First-principles data

Formula & Symmetry & Theory & Remark & Result \\
\hline
intermetallic Mg$_6$GaSn$_2$ & P-62m & OFR2 & - & unit-cell volume 196.8 Å³; number of atoms in the cell 9; volume per atom 21.87 Å³ \\
intermetallic Ta$_5$Co & P2/m & PBEsol & doubtful: it relaxed to a cell whose proportions differ from the given one's by over 8% & unit-cell volume (Z = 1) 98.48 Å³ \\
4H diamond (C) & P6$_3$/mmc & LDA & - & conventional cell volume (8 atoms) 44.19 Å³ \\
HfSiC2 & P63mc & PET-OMat-S (machine-learned potential) & - & volume of the unit cell 106.8 Å³; number of atoms in the cell 8 \\